DFT results

Task: estimate the r²SCAN result for Cs3NdMo3O12 (Pnma) (remark: 4f levels left out).
Answer: energy above the hull (EAH) 3 meV per atom and density 4.43 g/cc

Q: What does r2SCAN+U give for Zn3Mn3(AsO4)4 (P21/c, monoclinic)?
A: The distance between the nearest arsenic and oxygen atoms is 1.66 Å, the distance between the nearest zinc and oxygen atoms is 1.87 Å and the distance between the nearest manganese and oxygen atoms is 2.04 Å.